Simulation summary

non-crystalline 72.2TiO$_2$-15.5SiO$_2$-9.3GeO$_2$-3.1La$_2$O$_3$ (mol%) was studied in r2SCAN+rVV10 (remark: a learned potential made the glass), where its harmonic heat capacity (500 K) equals 0.759 J/(g K) and its harmonic heat capacity (600 K) equals 0.791 J/(g K).